Compound, Space group, Theory, Result
ilmenite-type CuVO3, R-3, DFT (r2SCAN), unit cell volume (hexagonal axes) 295.8 Å³; number of atoms in the cell 30
tetragonal Lu5CSe4, I4/m, SevenNet-0 (machine-learned potential), unit cell volume 425.3 Å³; number of atoms in the cell 20; volume per atom 21.27 Å³
orthorhombic NaBeH3, Cmcm, DFT (r2SCAN), unit cell volume 282.4 Å³; number of atoms in the cell 20
tetragonal ScNi2Zn, P4/mmm, DFT (r2SCAN), unit cell volume (Z = 1) 54.12 Å³